Calculated properties

Formula; Symmetry; Theory; Result
BiIn2Se4; I4/m; r2SCAN+rVV10; "Bi 6s electron count per atom (filled states) 2.0; mean energy of the filled bismuth 6s states measured from the valence band edge -9.99 eV; Bi 6p electron count per atom (filled states) 2.5; mean energy of the filled bismuth 6p states measured from the valence band edge -2.20 eV; In 5s electron count per atom (filled states) 1.0; mean energy of the filled indium 5s states measured from the valence band edge -5.96 eV"
La₂MnScS₆ (lanthanum manganese scandium sulfide); #14; r²SCAN; "S 3p electron count per atom (filled states) 4.8; mean energy of the filled sulfur 3p states measured from the valence band edge -2.47 eV"
C3 Cs4 O11 U1; #15; r²SCAN; "Cs 5p electron count per atom (filled states) 5.9; mean energy of the filled cesium 5p states measured from the valence band edge -6.24 eV; U 6d electron count per atom (filled states) 1.7; mean energy of the filled uranium 6d states measured from the valence band edge -3.55 eV; U 5f electron count per atom (filled states) 2.5; mean energy of the filled uranium 5f states measured from the valence band edge -1.68 eV"
Ga2TiF6; C2/m; r2SCAN+U+rVV10; "F 2p electron count per atom (filled states) 5.5; mean energy of the filled fluorine 2p states measured from the valence band edge -4.38 eV"
Ca₃Ga₃Si₂ (calcium gallium silicide); #63; r²SCAN; "Ga 4s electron count per atom (filled states) 1.2; band center ε_4s − E_F of occupied Ga states -7.07 eV; Ga 4p electron count per atom (filled states) 2.7; band center ε_4p − E_F of occupied Ga states -2.99 eV; Si 3p electron count per atom (filled states) 3.4; band center ε_3p − E_F of occupied Si states -3.08 eV"
Ca-Cu-Zn compound Ca₂Cu₅Zn₅; #47; r²SCAN; "Cu 3d electron count per atom (filled states) 9.8; band center ε_3d − E_F of occupied Cu states -3.16 eV; Zn 3d electron count per atom (filled states) 10; band center ε_3d − E_F of occupied Zn states -7.57 eV"
C4 Cl4 O2 S1; #15; r2SCAN+rVV10; "C 2p electron count per atom (filled states) 2.4; mean energy of the filled carbon 2p states measured from the valence band edge -5.44 eV; O 2p electron count per atom (filled states) 4.7; mean energy of the filled oxygen 2p states measured from the valence band edge -4.01 eV; S 3p electron count per atom (filled states) 1.6; mean energy of the filled sulfur 3p states measured from the valence band edge -7.62 eV"
Pd3Pb2Te2; Pmmn; r²SCAN; "Pd 4d electron count per atom (filled states) 9.3; band center ε_4d − E_F of occupied Pd states -3.06 eV; Pb 6s electron count per atom (filled states) 1.9; band center ε_6s − E_F of occupied Pb states -8.20 eV; Pb 6p electron count per atom (filled states) 2.0; band center ε_6p − E_F of occupied Pb states -3.10 eV"